NiTiGe (space group Pnma) by r2SCAN -> transport spin polarization (negative if minority spins dominate) 0.00 %, ħω_p (minimum over directions) 0.72 eV, intraband plasma frequency maximised over crystal directions 1.18 eV, ρ × λ 122.9 10⁻¹⁶ Ω m², resistivity × electron MFP, best axis 83.4 10⁻¹⁶ Ω m², highest ρλ among the transport axes 195.9 10⁻¹⁶ Ω m²
TaW (space group Fd-3m) by r2SCAN -> transport spin polarization (negative if minority spins dominate) 0.00 %, ħω_p (minimum over directions) 7.86 eV, intraband plasma frequency maximised over crystal directions 7.86 eV, ρ × λ 6.4 10⁻¹⁶ Ω m², resistivity × electron MFP, best axis 6.4 10⁻¹⁶ Ω m², highest ρλ among the transport axes 6.4 10⁻¹⁶ Ω m²
AlAu$_{3}$Cu$_{4}$ (space group P4/mmm) by r2SCAN -> transport spin polarization (negative if minority spins dominate) 0.00 %, ħω_p (minimum over directions) 7.18 eV, intraband plasma frequency maximised over crystal directions 8.03 eV, ρ × λ 8.7 10⁻¹⁶ Ω m², resistivity × electron MFP, best axis 8.2 10⁻¹⁶ Ω m², highest ρλ among the transport axes 10.0 10⁻¹⁶ Ω m²
barium silicide (BaSi$_{2}$) (space group P6/mmm) by r2SCAN -> transport spin polarization (negative if minority spins dominate) 0.00 %, ħω_p (minimum over directions) 2.96 eV, intraband plasma frequency maximised over crystal directions 6.17 eV, ρ × λ 12.3 10⁻¹⁶ Ω m², resistivity × electron MFP, best axis 9.3 10⁻¹⁶ Ω m², highest ρλ among the transport axes 34.6 10⁻¹⁶ Ω m²
Zr$_{2}$AsTe (space group R3m) by r2SCAN -> transport spin polarization (negative if minority spins dominate) 0.00 %, ħω_p (minimum over directions) 4.19 eV, intraband plasma frequency maximised over crystal directions 4.76 eV, ρ × λ 14.2 10⁻¹⁶ Ω m², resistivity × electron MFP, best axis 11.9 10⁻¹⁶ Ω m², highest ρλ among the transport axes 15.7 10⁻¹⁶ Ω m²